Calculated properties

Calculations on the Sc-Ir-Cu compound Sc6IrCu2 [No. 71] with r²SCAN yield an energy above hull of 47 meV/atom, a cohesive energy of 4.74 eV/atom, a states at Fermi level of 0.78 per eV per atom, an unenhanced Sommerfeld coefficient of 16.56 mJ/(mol K²), a density of 5.59 g/cm³ and a formation energy with spin-orbit coupling of -0.393 eV/atom.
With r²SCAN, we obtain for the Nb-Pd-Pt compound Nb2PdPt3 [No. 25] an energy above hull of 11 meV/atom, a cohesive energy of 6.37 eV/atom, a states at Fermi level of 0.57 per eV per atom, an unenhanced Sommerfeld coefficient of 8.04 mJ/(mol K²), a density of 15.41 g/cm³ and a formation energy with spin-orbit coupling of -0.685 eV/atom.